Simulation summary

Rh2InSn (P4/mmm) by DFT (r2SCAN) -> ε_2^inter(0.5 eV) 14, ε_2^inter(0.75 eV) 20, ε_2^inter(1 eV) 17, ε_2^inter(1.25 eV) 14, ε_2^inter(1.5 eV) 11, ε_2^inter(2 eV) 17
BaAg2SnS4 (I222), (001) slab, terminated by Ag over 2 S, from the bulk band edges by hybrid DFT (HSE06) -> surface IP 5.2 eV
MgSnS2 (P63mc) by r2SCAN+rVV10 -> calculated electronic band gap 1.3 eV
Y2ScZr (P4mm) by DFT (r2SCAN) -> largest on-site spin moment (sphere-integrated) 0.45 Bohr magnetons
SrLiBi (P-6m2) by PET-OMat-S (machine-learned potential) -> lowest ω_opt(Γ) (< 0 if imaginary) 68.95 1/cm
Zn4TeSe3 (P-43m) by r2SCAN+rVV10 (remark: without LO-TO splitting) -> top zone-centre optical mode 206 1/cm
Ti2Ta3B6 (Cmmm) by DFT (r2SCAN) -> DOS at E_F with SOC 0.20 per eV per atom, atomisation energy per atom including spin-orbit effects 7.17 eV atom⁻¹
BiMoO4 (Cmcm) by r2SCAN+rVV10 -> volume 13 Å³ per atom